DFT results

With r2SCAN, we obtain for huebnerite manganese tungstate (remark: the highest of several in any direction; with HSE06's ε∞) a LO(Γ) frequency of 879 cm-1.